InScN2 [I-42d]
functional: r2SCAN meta-GGA
cell volume V: 241.2 Å³
number of formula units Z: 4